First-principles data

| Crystal | Symmetry | Method | Energy of formation [eV per atom] |
|---|---|---|---|
| KZn(SO4)Cl | P21 | r2SCAN | -1.8 |